Computed values

tetragonal Al3BN2P2 (P-4m2)
functional: rev-vdW-DF2
conventional cell volume: 104.5 Å³
number of formula units Z: 1

La8Ge5Te (I-4)
functional: r²SCAN
conventional cell volume: 840.3 Å³
number of atoms in the cell: 28
volume per atom: 30.01 Å³